Calculated properties

* VFeCoSi in F-43m, #216: r2SCAN conventional cell volume 176.8 Å³, number of atoms in the cell 16
* YMgAuZn in F-43m, #216: r2SCAN conventional cell volume 320.3 Å³, number of formula units Z 4
* Mn2Ir5ZnP2 in Pbam, #55: PBE conventional cell volume 289.2 Å³, number of atoms in the cell 20
* Hg4S3Se in P3m1, #156: Stillinger-Weber (force field) conventional cell volume 413.2 Å³, number of formula units Z 2, volume per atom 25.83 Å³
* STO (SrTiO3) in Amm2, #38: PET-OMAD-S (machine-learned potential) conventional cell volume 117.9 Å³, number of formula units Z 2
* WMo2Ni2 in C2/m: PBE conventional cell volume 139.5 Å³, number of atoms in the cell 10, volume per atom 13.95 Å³
* Nb2VS6 in P-31m: rVV10 conventional cell volume 174.7 Å³, number of formula units Z 1
* Zr2PdSi2 in Immm, #71: PBEsol conventional cell volume (10 atoms) 166.4 Å³
* Ag2TlSe2 in I4/mmm, #139: r2SCAN conventional cell volume 245.8 Å³, number of formula units Z 2, volume per atom 24.58 Å³
* Mn3Ge in Pm-3m: SCAN (remark: doubtful) conventional cell volume (4 atoms) 49.10 Å³
* NiFe2VO6 in P21, #4: r2SCAN conventional cell volume 197.6 Å³, number of atoms in the cell 20
* TbPtAs in F-43m, #216: r2SCAN conventional cell volume (Z = 4) 262.2 Å³